Simulation summary

1. monoclinic AsBBiNa₃O₇ (P2₁/m, monoclinic): DFT (r2SCAN) electric field gradient Vzz at Bi -42.0 ×10²¹ V/m², asymmetry parameter η of the Bi EFG tensor 0.25, unsigned quadrupole coupling constant (QCC) of Bi 429 MHz, maximum bismuth nuclear quadrupole resonance (NQR) frequency 71.1 MHz, electric field gradient Vzz at B 3.05 ×10²¹ V/m², asymmetry parameter η of the B EFG tensor 0.44
2. orthorhombic B₁₂C₂Sc (Imma, orthorhombic): DFT (r2SCAN) electric field gradient Vzz at Sc 1.41 ×10²¹ V/m², asymmetry parameter η of the Sc EFG tensor 0.41, unsigned quadrupole coupling constant (QCC) of Sc 7.49 MHz, maximum scandium nuclear quadrupole resonance (NQR) frequency 1.58 MHz, electric field gradient Vzz at C 2.56 ×10²¹ V/m², asymmetry parameter η of the C EFG tensor 0.02
3. orthorhombic NiPS (Pca2₁, orthorhombic): DFT (r2SCAN) electric field gradient Vzz at Ni -1.44 ×10²¹ V/m², asymmetry parameter η of the Ni EFG tensor 0.41, unsigned quadrupole coupling constant (QCC) of Ni 5.63 MHz, maximum nickel nuclear quadrupole resonance (NQR) frequency 2.89 MHz, electric field gradient Vzz at P 6.75 ×10²¹ V/m², asymmetry parameter η of the P EFG tensor 0.23
4. triclinic C₃₆H₃₀Br₂MnO₂P₂ (P1, triclinic): r2SCAN+rVV10 electric field gradient Vzz at Mn 1.80 ×10²¹ V/m², asymmetry parameter η of the Mn EFG tensor 0.28, unsigned quadrupole coupling constant (QCC) of Mn 14.4 MHz, maximum manganese nuclear quadrupole resonance (NQR) frequency 4.24 MHz
5. Zn2In2F7 (C2/m): DFT (r2SCAN) electric field gradient Vzz at Zn 2.13 ×10²¹ V/m², asymmetry parameter η of the Zn EFG tensor 0.03, unsigned quadrupole coupling constant (QCC) of Zn 6.29 MHz, maximum zinc nuclear quadrupole resonance (NQR) frequency 1.89 MHz, electric field gradient Vzz at In -15.0 ×10²¹ V/m², asymmetry parameter η of the In EFG tensor 0.30
6. β-silver(I) iodate: r2SCAN+rVV10 electric field gradient Vzz at Ag -6.49 ×10²¹ V/m², asymmetry parameter η of the Ag EFG tensor 0.73, electric field gradient Vzz at I -53.3 ×10²¹ V/m², asymmetry parameter η of the I EFG tensor 0.08, unsigned quadrupole coupling constant (QCC) of I 887 MHz, maximum iodine nuclear quadrupole resonance (NQR) frequency 266 MHz
7. YHf2Ga2 (P4/mbm): DFT (r2SCAN) electric field gradient Vzz at Ga 5.42 ×10²¹ V/m², asymmetry parameter η of the Ga EFG tensor 0.59, unsigned quadrupole coupling constant (QCC) of Ga 22.4 MHz, maximum gallium nuclear quadrupole resonance (NQR) frequency 11.8 MHz
8. tetragonal Mn(BH₄)₂ (manganese(II) borohydride) (I4₁/acd, tetragonal): DFT (r2SCAN) electric field gradient Vzz at Mn -0.17 ×10²¹ V/m², asymmetry parameter η of the Mn EFG tensor 0.05, unsigned quadrupole coupling constant (QCC) of Mn 1.35 MHz, maximum manganese nuclear quadrupole resonance (NQR) frequency 0.406 MHz, electric field gradient Vzz at B 0.39 ×10²¹ V/m², asymmetry parameter η of the B EFG tensor 0.06
9. In2Ta3Te6 (R32): r2SCAN+rVV10 electric field gradient Vzz at In -0.76 ×10²¹ V/m², asymmetry parameter η of the In EFG tensor 0.00, unsigned quadrupole coupling constant (QCC) of In 14.2 MHz, maximum indium nuclear quadrupole resonance (NQR) frequency 2.36 MHz, electric field gradient Vzz at Te -5.13 ×10²¹ V/m², asymmetry parameter η of the Te EFG tensor 0.58
10. monoclinic Am₄Cu₃Ni (Pm, monoclinic): DFT (r2SCAN) electric field gradient Vzz at Ni 3.27 ×10²¹ V/m², asymmetry parameter η of the Ni EFG tensor 0.17, unsigned quadrupole coupling constant (QCC) of Ni 12.8 MHz, maximum nickel nuclear quadrupole resonance (NQR) frequency 6.43 MHz
11. trigonal AgBr₃Mg (P3̄1m, trigonal): r2SCAN+rVV10 electric field gradient Vzz at Br -11.7 ×10²¹ V/m², asymmetry parameter η of the Br EFG tensor 0.91, unsigned quadrupole coupling constant (QCC) of Br 87.2 MHz, maximum bromine nuclear quadrupole resonance (NQR) frequency 49.3 MHz
12. MgPtO3 (R3c): DFT (r2SCAN) electric field gradient Vzz at Mg 0.90 ×10²¹ V/m², asymmetry parameter η of the Mg EFG tensor 0.00, unsigned quadrupole coupling constant (QCC) of Mg 4.35 MHz, maximum magnesium nuclear quadrupole resonance (NQR) frequency 1.31 MHz, electric field gradient Vzz at O 14.4 ×10²¹ V/m², asymmetry parameter η of the O EFG tensor 0.73
13. monoclinic AsPZn₃ (P2₁/m, monoclinic): DFT (r2SCAN) electric field gradient Vzz at As -6.04 ×10²¹ V/m², asymmetry parameter η of the As EFG tensor 0.42, unsigned quadrupole coupling constant (QCC) of As 45.4 MHz, maximum arsenic nuclear quadrupole resonance (NQR) frequency 23.4 MHz, electric field gradient Vzz at P -2.06 ×10²¹ V/m², asymmetry parameter η of the P EFG tensor 0.76
14. tetragonal Cu₂Gd₂In (P4/mbm, tetragonal): DFT (r2SCAN) electric field gradient Vzz at Gd 5.67 ×10²¹ V/m², asymmetry parameter η of the Gd EFG tensor 0.75, unsigned quadrupole coupling constant (QCC) of Gd 174 MHz, maximum gadolinium nuclear quadrupole resonance (NQR) frequency 94.9 MHz, electric field gradient Vzz at Cu 4.45 ×10²¹ V/m², asymmetry parameter η of the Cu EFG tensor 0.55
15. monoclinic Ca₃O₁₄Sb₃Y₂ (C2/m, monoclinic): DFT (r2SCAN) electric field gradient Vzz at Y 12.7 ×10²¹ V/m², asymmetry parameter η of the Y EFG tensor 0.75
16. tetragonal Ag₉GaZn₂ (P4/mmm, tetragonal): DFT (r2SCAN) electric field gradient Vzz at Zn 0.23 ×10²¹ V/m², asymmetry parameter η of the Zn EFG tensor 0.00, unsigned quadrupole coupling constant (QCC) of Zn 0.677 MHz, maximum zinc nuclear quadrupole resonance (NQR) frequency 0.203 MHz, electric field gradient Vzz at Ga -0.36 ×10²¹ V/m², asymmetry parameter η of the Ga EFG tensor 0.00